Simulation summary

* Pb₅STe₄ in R3̄m: DFT (PBEsol) unit-cell volume (hexagonal axes) 950.9 Å³, number of formula units Z 3
* ZrHfSe₂ in P6̄m2: r2SCAN meta-GGA unit-cell volume 78.88 Å³, number of formula units Z 1
* NaLiMgSnSe4 in P21: r2SCAN+rVV10 unit-cell volume 439.4 Å³, number of formula units Z 2, volume per atom 27.46 Å³
* KIrSe2 in R-3m: DFT (PBEsol) unit-cell volume (hexagonal axes, Z = 3) 268.3 Å³, volume per atom 22.36 Å³
* Ti₇Mn₄O₁₆ in P1̄: r2SCAN+U+rVV10 unit-cell volume (27 atoms) 315.1 Å³
* CuIr in C2/m: r2SCAN+D3(BJ) unit-cell volume (20 atoms) 269.6 Å³
* Ga₂PtPdLa₂N₂ in P2₁/m: DFT (PBEsol) unit-cell volume 275.0 Å³, number of atoms in the cell 16
* ReTe₂ in P3̄m1: DFT-LDA unit-cell volume 70.80 Å³, number of formula units Z 1